- Ga4GeSb2Se (space group I-42m): r²SCAN electronic permittivity by r2SCAN 14.80
- TaNb4Cu4Si4 (space group I4/m), Ag substitutional on Cu, 1 of 8 replaced: r2SCAN+rVV10 density of states within about 0.4 eV of the Fermi level 0.308 states/eV per atom